First-principles data

Within r2SCAN, CaCu2O3 [Pmmn] is found to have a C11 of 226 GPa, a C12 of 93.0 GPa, a C13 of 29.2 GPa, a C22 of 95.4 GPa, a C23 of 54.6 GPa and a C33 of 73.2 GPa. Within r2SCAN, La2Rh5Si2 [P4/mmm] is found to have a G of 63.6 GPa, a Young's modulus of 164 GPa, a lateral contraction ratio ν of 0.29, a ρ of 8.88 g/cm3, an incompressibility K of 130 GPa and a universal anisotropy factor AU of 0.16. Within r2SCAN, TiRh2Pt5 [Pbam] is found to have an EFG Vzz (Ti) of -1.27 ×10²¹ V/m², a η of the EFG at Ti of 0.94, a magnitude of the Ti quadrupole coupling constant of 7.56 MHz, a highest nuclear quadrupole resonance frequency of titanium of 1.47 MHz, an EFG Vzz (Rh) of 2.00 ×10²¹ V/m² and a η of the EFG at Rh of 0.71. Li3BiO(OH)4·2H2O [P-1] was studied in r²SCAN shifted to the HSE06 gap + SOC, where its refractive index (589 nm, 15° from c) equals 1.75, its n(589 nm) at 15° from the a axis equals 1.79 and its real part of the refractive index at 589 nm with the electric field 19° off the b axis equals 1.82. Within r²SCAN+rVV10, Y6SnSe4 [Cmcm] is found to have an yttrium 4d occupation number per atom of 2.1, an occupied Y 4d band center relative to the Fermi level of -2.87 eV, a tin 5s occupation number per atom of 1.3, an occupied Sn 5s band center relative to the Fermi level of -7.61 eV, a tin 5p occupation number per atom of 3.2 and an occupied Sn 5p band center relative to the Fermi level of -2.21 eV. Within r²SCAN+rVV10, R-3m B13C2(0001) on I4/mmm NbGa3(101) is found to have a work of separation of 3.82 J/m² and a shortest nearest-neighbor distance across the interface of 2.15 Å. Within r²SCAN+U+rVV10, NaBiMnCl6 [P-31c] is found to have an average Bader volume of Na of 9.5 Å³, an average Bader volume of Bi of 20.2 Å³, an average Bader volume of Mn of 11.2 Å³ and an average Bader volume of Cl of 31.9 Å³. K2Sb4O7 [C2/c] was studied in r2SCAN, where its calculated minimum direct band gap with spin-orbit coupling equals 3.35 eV.